Computed values

| Compound | Space group | Case | Theory | Remark | Result |
|---|---|---|---|---|---|
| Cs2LiAl3F12 | R-3m | Li vacancy | DD-RSH-CAM | further charges may be stable | (+/-) level relative to the valence band maximum 4.07 eV; (+/-) level's depth below the conduction band minimum 9.95 eV |
| YAG (Y₃Al₅O₁₂) | - | Ta_{Al}, crystallographic site 16a located at 0, 0, 0 | r²SCAN with HSE06 band edges | - | (2+/+) level relative to the valence band maximum 4.71 eV; (2+/+) level's depth below the conduction band minimum 1.54 eV; (+/0) level relative to the valence band maximum 5.48 eV; donor ionization energy (+/0) 0.77 eV; acceptor ionization energy (0/-) 5.75 eV; (0/-) level's depth below the conduction band minimum 0.50 eV |
| ZnBe₂Se₃ | No. 9 | V_{Se}, crystallographic site 4a located at 0.14, 0.1, 0.39 | r²SCAN with HSE06 band edges | further charges may be stable | (2+/0) level relative to the valence band maximum 1.23 eV; (2+/0) level's depth below the conduction band minimum 2.30 eV; (0/2-) level relative to the valence band maximum 2.86 eV; (0/2-) level's depth below the conduction band minimum 0.67 eV |
| CuScHfS₄ | No. 74 | Sc_{Cu} | r²SCAN with HSE06 band edges | further charges may be stable | (2+/+) level relative to the valence band maximum 0.87 eV; (2+/+) level's depth below the conduction band minimum 0.03 eV; (+/0) level relative to the valence band maximum 0.89 eV; donor ionization energy (+/0) 0.01 eV |
| spinel ZnGa₂O₄ | No. 227 | Ga_{Zn} | DD-RSH-CAM | further charges may be stable | (+/0) level relative to the valence band maximum 5.81 eV; donor ionization energy (+/0) 0.03 eV |
| HfSiO₄ | No. 141 | Mo_{Si} | DFT-HSE06 | - | (-/3-) level relative to the valence band maximum 6.52 eV; (-/3-) level's depth below the conduction band minimum 0.71 eV; (3-/4-) level relative to the valence band maximum 6.71 eV; (3-/4-) level's depth below the conduction band minimum 0.52 eV |
| In₂GeS₄ | No. 62 | Sn_{In}, Wyckoff 4c, x = 0.07, y = 0.25, z = 0.1 | DD-RSH-CAM | - | (+/0) level relative to the valence band maximum 1.07 eV; donor ionization energy (+/0) 0.36 eV; acceptor ionization energy (0/-) 1.18 eV; (0/-) level's depth below the conduction band minimum 0.25 eV |
| Al₂GeSe | No. 122 | Se_{Al} | DFT-HSE06 | - | (+/0) level relative to the valence band maximum 0.30 eV; donor ionization energy (+/0) 1.51 eV; acceptor ionization energy (0/-) 0.79 eV; (0/-) level's depth below the conduction band minimum 1.02 eV |
| Ag₂Al₂TeSe₃ | No. 5 | N_{Te} | DFT-HSE06 | - | acceptor ionization energy (0/-) 0.09 eV; (0/-) level's depth below the conduction band minimum 2.10 eV |
| Cd4Te3Se | Pmm2 | Se vacancy | DD-RSH-CAM | further charges may be stable | (2+/0) level relative to the valence band maximum 1.03 eV; (2+/0) level's depth below the conduction band minimum 0.75 eV |
| Hg(NO₃)(OH) | No. 14 | V_{O}, 4e site (0.44, 0.2, 0.5) | DD-RSH-CAM | further charges may be stable | (2+/+) level relative to the valence band maximum 1.31 eV; (2+/+) level's depth below the conduction band minimum 4.55 eV; (+/0) level relative to the valence band maximum 2.63 eV; donor ionization energy (+/0) 3.23 eV |
| KTbS₂ | No. 166 | Tb_{K} | DFT-HSE06 | further charges may be stable; 4f levels left out | (2+/+) level relative to the valence band maximum 2.95 eV; (2+/+) level's depth below the conduction band minimum 0.25 eV; (+/0) level relative to the valence band maximum 3.13 eV; donor ionization energy (+/0) 0.06 eV |
| InP | - | Ba_{In} | DD-RSH-CAM | - | (+/0) level relative to the valence band maximum 0.60 eV; donor ionization energy (+/0) 0.86 eV; acceptor ionization energy (0/-) 0.85 eV; (0/-) level's depth below the conduction band minimum 0.60 eV |
| pyrite-type SiN₂ | - | C_{N} | r²SCAN with HSE06 band edges | - | acceptor ionization energy (0/-) 1.32 eV; (0/-) level's depth below the conduction band minimum 5.42 eV |
| Ba₂Y(CO₃)₂F₃ | No. 60 | Hᵢ | DFT-HSE06 | - | (+/-) level relative to the valence band maximum 3.87 eV; (+/-) level's depth below the conduction band minimum 3.49 eV |
| Al2Ge2O7 | C2/c | F on O's site, site 4e at 0 0.67 0.25 | DFT-HSE06 | - | (+/-) level relative to the valence band maximum 3.91 eV; (+/-) level's depth below the conduction band minimum 1.71 eV |